First-principles data

CsSrCaO6Br (R3, rhombohedral); HSE06; unit cell volume (hexagonal axes, Z = 3): 488.7 Å³
GaVCl3 (Cmcm, orthorhombic); r2SCAN+U+rVV10; unit cell volume: 494.8 Å³; number of formula units Z: 4; volume per atom: 24.74 Å³
SrPdSc2O6 (P6_3/mcm, hexagonal); r²SCAN; unit cell volume (Z = 2): 298.2 Å³
ordered Sc0.5In2.5BN4 (P3m1, trigonal); TM; unit cell volume: 211.9 Å³; number of atoms in the cell: 16